First-principles data

Q: What does r²SCAN give for Rb2AlTe3O12 (R-3m, rhombohedral)?
A: The Curie temperature is 67 K, the mean field temperature is 109 K, the Curie Weiss temperature is 109 K and the magnon bandwidth is 486 meV.

Q: What does r²SCAN give for HfZr3Si2 (Fmm2, orthorhombic)?
A: The bulk modulus is 136 GPa.

Task: estimate the r²SCAN result for the (110) surface of MgZn3F8 (Cm, monoclinic) (F-terminated, with F and Zn beneath, from the bulk band edges).
Answer: surface ionization energy 8.38 eV

Task: estimate the r2SCAN+rVV10 result for NiCoTe4 (C2/m, monoclinic).
Answer: electrons per atom (filled shells, Ni 3d) 8.8, band centre from the Fermi level (filled shells, Ni 3d) -2.58 eV, electrons per atom (filled shells, Co 3d) 8.0, band centre from the Fermi level (filled shells, Co 3d) -1.75 eV, electrons per atom (filled shells, Te 5s) 1.9 and band centre from the Fermi level (filled shells, Te 5s) -11.69 eV

Q: What does r2SCAN+rVV10 give for orthorhombic dicalcium germanide (001) deposited on tetragonal CuBSe2(110)?
A: The work of separation is 1.20 J/m², the shortest distance across is 1.99 Å and the interface dipole is -1.54 eV.

Q: What does GGA-PBEsol give for MgAlIn2 (F222, orthorhombic)?
A: The volume is 21.8 Å³/atom.

Task: estimate the r²SCAN result for Y3Au3Sb4 (I-43d, cubic) (calculated at 300 K).
Answer: median free path (heat carriers) 48 nm, median speed (heat carriers) 1.9 km/s and median lifetime (heat carriers) 25 ps

Task: estimate the r²SCAN result for indium phosphate (InPO4) (C2221, orthorhombic).
Answer: energy above hull 113 meV/atom, cohesive energy 5.00 eV/atom and density 4.32 g/cm³
Measurements on InPO4 (Cmcm) find a density of 4.9 g/cm³.

Q: What does HSE give for CoV3O8 (P1, triclinic)?
A: The calculated band gap is 2.21 eV.

Task: estimate the r²SCAN result for Ba4SrIn2 (R-3m).
Answer: energy of formation -0.35 eV/atom

Q: What does r²SCAN give for nadorite (PbSbO2Cl)?
A: The mean Bader charge (Pb) is 1.41 e, the mean Bader charge (Sb) is 1.92 e, the mean Bader charge (O) is -1.29 e and the mean Bader charge (Cl) is -0.76 e.

Task: estimate the r2SCAN+rVV10 with HSE06 band edges result for Al_Sn in Ag2HgSnSe4 (Pmn21, orthorhombic) (defect formation energy minimized over growth conditions) (remark: further charges may be stable).
Answer: formation energy with Fermi level at valence band top (charge +1) 1.13 eV and formation energy with Fermi level at valence band top (charge -1) 0.64 eV